First-principles data

[r²SCAN+SOC] hexagonal NH4MgBr3 (space group #173): r²SCAN energy gap with spin-orbit interaction = 4.84 eV
[r2SCAN] tetragonal BaPtCdGa2 (space group #119): volume per atom = 23 Å³ per atom
[r²SCAN+rVV10] C3H3F3NNaO3S (space group Pnma), (100) surface, ending in HF over 2 F: E_cleav = 9.5 meV/Å^2, isotropic part of the surface stress tensor (positive for tension) = 0.0 N/m
[r²SCAN+rVV10] rhombohedral Mn3FeS6 (space group #148): phonon mean free path at which the normalized cumulative κL reaches 0.5 (BTE with r2SCAN, T = 300 K) = 19.4 nm, 4-phonon to total scattering rate ratio for heat-carrying modes (phonon BTE, r2SCAN, 300 K) = 4.8 %
[r²SCAN+rVV10] monoclinic K2MgPu2Se6 (space group #12): modulus of the Pu atomic spin moment with SO coupling = 3.97 μ_B, total spin moment (SOC included) = 7.75 μB per formula unit
[r2SCAN] monoclinic InSb3(PO4)6 (space group #7): mh at 18° to the (100) plane normal = 6.1 m_0, effective hole mass parallel to b = 16 m_0
[revPBE+D3] tetragonal GdRh2Si2 (space group #139): volume per atom = 16 Å³ per atom
[LDA] tetragonal HfTaW2Ge2 (space group #99): density of states within about 0.2 eV of the Fermi energy = 0.656 states/eV per atom